DFT results

cubic Cs2 H6 Pd1 (Fm-3m) was studied in PET-MAD-S 1.6 (machine-learned potential), where its atomic volume equals 20.1 Å3/atom.
tetragonal Hf4 In1 Rh1 (P4/mmm) ((001) plane strained biaxially by +2.4%, remaining dimensions unchanged) was studied in r2SCAN, where its lowest zone-centre optic mode frequency (negative when imaginary) equals 48.56 cm⁻¹.
tetragonal As1 La1 Pd1 Rh1 Sn1 (P4/nmm) was studied in r2SCAN, where its unscreened Drude ħω_p equals 4.37 eV, its smallest eigenvalue of the unscreened plasma frequency tensor equals 3.25 eV, its position of the lowest plasmon resonance equals 13.32 eV, its negative of the ratio of the real to the imaginary part of the permittivity at 633 nm equals 0.18, its solar-weighted absorptance of an optically thick sample equals 45 % and its visible transmittance T_vis at a film thickness of 10 nm equals 38 %.
NiSi2 on ZnTe(001) was studied in r2SCAN, where its energy per unit interface area equals 1.02 J/m².